Computed values

## Bi2CdO4 (space group C2/m)
r2SCAN+rVV10 results
density: 8.36 g/cm³
energy above competing phases: 85 meV/atom
cohesive energy: 3.80 eV/atom